## CrSn(PO$_4$)$_2$ (space group P2$_1$/m)
r²SCAN+U results
average on-site force constant of Cr: 198 N/m
average on-site force constant of Sn: 410 N/m
average on-site force constant of P: 994 N/m
average on-site force constant of O: 349 N/m